Calculated properties

With r2SCAN+U, we obtain for LiV2O4 (Imma) a volume of the unit cell of 281.7 Å³, a number of atoms in the cell of 28 and a volume per atom of 10.06 Å³.